DFT results

α-cristobalite SiO2 [P41212], +2% uniaxial strain along [001]
functional: Tersoff (force field)
energy relative to the unstrained cell: 0.907 meV/atom
uniaxial stress, positive in tension: 0.969 GPa

ZnO [F-43m], -2% (111) biaxial strain
functional: PET-MAD-S 1.6+D3(BJ) (machine-learned potential)
energy relative to the unstrained cell: 7.531 meV/atom
mean in-plane stress, positive in tension: -5.070 GPa